Computed values

| Crystal | Symmetry | Theory | Hyperbolic spectral bandwidth Δ(ħω) [eV] | Average interband ε₂ between 800 and 2500 nm |
|---|---|---|---|---|
| Hf<sub>2</sub>TaIr intermetallic | P4/mmm, tetragonal | r2SCAN | 0.00 | 47 |
| Mg<sub>3</sub>In<sub>4</sub>Sn intermetallic | C2/m, monoclinic | r2SCAN | 0.00 | 67 |
| Mg4Ir2InSi | P-6m2 | r2SCAN | 0.00 | 17 |
| samarium copper silicide SmCuSi | P6<sub>3</sub>/mmc, hexagonal | r2SCAN | 0.11 | 32 |